Computed values

r²SCAN run on orthorhombic Fr3WH7 (No. 42) finished: mean atomic volume = 20.1 Å³ per atom
r²SCAN run on orthorhombic Al4GeHfO10 (No. 38), P = 2.5 GPa finished: minimum optical phonon frequency ω_min at the Γ point (imaginary modes negative) = 123.9 cm⁻¹
r²SCAN run on orthorhombic La2Mg4RhIr (No. 38) (remark: metallic, and in good metals electrons carry most of the heat) finished: Pugh's ratio B/G = 3.25, P-wave velocity V_P = 3.79 km/s, transverse sound velocity = 1.77 km/s, average sound speed v_avg = 2.00 km/s, Debye temperature (Θ_D) = 209 K, minimum lattice thermal conductivity κ_min = 0.51 W/(m K)
r2SCAN+U run on InCrCl2F (P4/mmm) finished: computed E_g (direct) = 1.35 eV
r²SCAN run on monoclinic Rb2Cd3O4 (No. 8) finished: mean atomic volume = 19.1 Å³ per atom
r2SCAN+U run on K2Li3FeO4 (P21/c) finished: C11 = 131 GPa, C12 = 30.0 GPa, C13 = 38.3 GPa, C22 = 99.9 GPa, C23 = 40.7 GPa, C33 = 121 GPa
HSE run on PdC6N4H8Cl2 (P-1) finished: computed E_g = 3.72 eV
r²SCAN run on hexagonal LaNiP (No. 194) finished: number of 5d electrons per lanthanum atom in filled states = 2.2, number of 4f electrons per lanthanum atom in filled states = 0.2, band center ε_4f − E_F of occupied La states = -1.96 eV, number of 3d electrons per nickel atom in filled states = 8.9, band center ε_3d − E_F of occupied Ni states = -1.88 eV, number of 3p electrons per phosphorus atom in filled states = 3.9
r²SCAN run on tetragonal La2Pt3AgGe4 (No. 115) finished: number of 4d electrons per silver atom in filled states = 9.7, band center ε_4d − E_F of occupied Ag states = -5.36 eV, number of 4s electrons per germanium atom in filled states = 1.4, band center ε_4s − E_F of occupied Ge states = -9.03 eV, number of 4p electrons per germanium atom in filled states = 2.8, band center ε_4p − E_F of occupied Ge states = -3.48 eV
r²SCAN run on triclinic MnFe4Ga (No. 2) finished: NN Fe–Fe separation = 2.40 Å, Fe–Ga nearest-neighbor distance = 2.50 Å, Mn–Fe nearest-neighbor distance = 2.53 Å
HSE run on monoclinic Ti2NbMoSe8 (No. 8), under biaxial strain of +1.5% in the (100) plane finished: computed E_g = 0.00 eV
r2SCAN+rVV10 run on YOI on WTeSe finished: interlayer binding energy = 13.5 meV/Å^2, d_int = 3.69 Å, interfacial dipole shift = -0.0805 eV
r2SCAN+rVV10 run on amorphous Se54As26Ge20 (remark: a learned potential made the glass) finished: ion-clamped dielectric constant = 7.66, relative permittivity ε_r (static) = 10.2
HSE run on rhombohedral Pd3Se2 (No. 155), (0001) slab, 7.8 Å thick layer finished: computed E_g = 0.00 eV
r2SCAN+D4 run on hexagonal GaAlTeSe (No. 186) finished: formation enthalpy = -0.60 eV per atom
r²SCAN run on Fe3Rh12Al (P4/mmm) finished: N(E_F) = 0.87 per eV per atom
r2SCAN + spin-orbit coupling run on orthorhombic IrGeP (No. 31) (remark: The undoped crystal's own electrons and holes change the coefficient by 10 μV/K or more up to 10¹⁸ per cm³ at 300 K, up to 10¹⁹ at 600 K and up to 10²⁰ at 900 K, and the second set's often at heavier doping and lower temperature too. Those values hang on the gap, and on giving electrons and holes the same relaxation time. r2SCAN usually makes a gap too narrow. HSE06 gives these bands a gap of 0.45 eV) finished: undoped electrical conductivity over relaxation time at room temperature = 0.088 ×10¹⁸ per Ω m s, undoped electrical conductivity over relaxation time at 600 K = 1.1 ×10¹⁸ per Ω m s, undoped electrical conductivity over relaxation time at 900 K = 4.2 ×10¹⁸ per Ω m s
HSE run on triclinic C17H15N3O4S (No. 2) finished: computed E_g (direct) = 2.97 eV, computed band gap including spin-orbit coupling = 2.93 eV
PET-MAD-S 1.6 (machine-learned potential) run on orthorhombic Sn2Te2Se (No. 36), under uniaxial strain of -2.25% in the [100] direction, other dimensions fixed finished: total energy per atom referenced to zero strain = 3.160 meV per atom, uniaxial stress (+ tensile, − compressive) = -1.430 GPa
r2SCAN+rVV10 run on FeAl3Si2(110) with a Sn(100) overlayer, fit 3 finished: work of separation per unit area = 1.55 J/m², shortest distance across the interface = 2.55 Å, CPD = -0.389 eV
r²SCAN run on tetragonal Y2Ni4AuGe3 (No. 115) finished: Y-site V_zz = 1.67 ×10²¹ V/m², yttrium electric field gradient (EFG) asymmetry parameter = 0.68
r2SCAN+rVV10 run on tetragonal Ba4LaSe5 (No. 139) finished: luminous transmittance T_lum for a 10 nm thin film = 93 %, hyperbolic spectral bandwidth Δ(ħω) = 0.00 eV, mean ε2 over 800–2500 nm (interband only, no Drude term) = 2.0
r2SCAN shifted to the HSE06 gap run on Ag3Bi3TiS8 (R-3m) finished: RI (long-wavelength limit) = 3.68, ε_∞ = 13.5, n(589 nm) = 3.64, optical anisotropy Δn in the long-wavelength limit = 0.637, Δn at 589 nm = 0.309, direct absorption onset at α = 1 μm⁻¹ = 1.31 eV
r2SCAN+rVV10 run on amorphous Sc2O3-Al2O3-La2O3 (33 mol% Al2O3 and 21 mol% La2O3, balance Sc2O3) (remark: a learned potential made the glass) finished: mass density (ρ) = 4.31 g/cm^3